With WC, we obtain for In2TaTi3 (#164) a unit cell volume of 106.8 Å³, a number of formula units Z of 1 and a volume per atom of 17.80 Å³. Calculations on B2 NbRu with r²SCAN+rVV10 yield a unit cell volume (2 atoms) of 31.70 Å³. With PET-MAD-S 1.6 (machine-learned potential), we obtain for TaVCN (Cm) a unit cell volume of 80.74 Å³, a number of atoms in the cell of 8 and a volume per atom of 10.09 Å³. Calculations on InPt4La2Si3 (#115) with r2SCAN meta-GGA yield a unit cell volume of 193.3 Å³, a number of formula units Z of 1 and a volume per atom of 19.33 Å³. Calculations on Pd12Y3Ca (#123) with r2SCAN meta-GGA yield a unit cell volume of 274.7 Å³, a number of formula units Z of 1 and a volume per atom of 17.17 Å³. With rev-vdW-DF2, we obtain for beryllium dibromide (#72) a unit cell volume (12 atoms) of 315.6 Å³. With rev-vdW-DF2, we obtain for Rh3InBi2 (P-6c2) a unit cell volume (12 atoms) of 250.2 Å³. Calculations on TiTa3 (#65) with MACE-MPA-0 (machine-learned potential) yield a unit cell volume (Z = 2) of 143.2 Å³. With DFT-LDA, we obtain for MoWTaAsP2 (#8) a unit cell volume (Z = 4) of 360.2 Å³ and a volume per atom of 15.01 Å³. With PET-MAD-S 1.6 (machine-learned potential), we obtain for MoNbN2 (#194) a unit cell volume (8 atoms) of 83.75 Å³. With HSE06 hybrid DFT, we obtain for In4Si3GeO14 (#166) a unit cell volume (hexagonal axes) of 642.5 Å³ and a number of atoms in the cell of 66. Calculations on Au6Fr2Se3S (#8) with PET-MAD-S 1.6+D3(BJ) (machine-learned potential) (remark: doubtful: it relaxed to a cell whose proportions differ from the given one's by over 8%) yield a unit cell volume of 714.2 Å³, a number of formula units Z of 2 and a volume per atom of 29.76 Å³. With DFT (PBEsol), we obtain for CuAu-I ordered In0.5Ga0.5As (#115) a unit cell volume of 101.6 Å³ and a number of atoms in the cell of 4. With r2SCAN meta-GGA, we obtain for alpha-nickel sulphide a unit cell volume (4 atoms) of 52.66 Å³ and a volume per atom of 13.16 Å³. With r2SCAN meta-GGA, we obtain for C40 tantalum disilicide a unit cell volume (Z = 3) of 129.7 Å³ and a volume per atom of 14.41 Å³. With r²SCAN+rVV10, we obtain for CH3O7PrS (#78) a unit cell volume of 554.8 Å³ and a number of atoms in the cell of 52. Calculations on ordered Cd0.2Zn0.8Te (#8) with SevenNet-l3i5 (machine-learned potential) yield a unit cell volume of 617.3 Å³, a number of atoms in the cell of 20 and a volume per atom of 30.87 Å³. Calculations on Pd16MoSi15 (#8) with r2SCAN meta-GGA yield a unit cell volume (64 atoms) of 947.8 Å³ and a volume per atom of 14.81 Å³. With HSE06 hybrid DFT, we obtain for SnLaMg (#69) a unit cell volume (24 atoms) of 691.7 Å³. Calculations on Pd3Zr (#139) with DFT (PBEsol) yield a unit cell volume (Z = 2) of 126.0 Å³ and a volume per atom of 15.75 Å³. With r2SCAN meta-GGA, we obtain for La4Sr2BaO9 (#146) a unit cell volume (hexagonal axes, 48 atoms) of 907.8 Å³. With optB88-vdW, we obtain for IrGe (#62) a unit cell volume of 131.0 Å³ and a number of formula units Z of 4. Calculations on Bi3CaO7 (#62) with r2SCAN meta-GGA yield a unit cell volume (Z = 4) of 680.7 Å³. Calculations on Al6AsN5 (#157) with r2SCAN meta-GGA yield a unit cell volume (Z = 1) of 142.8 Å³.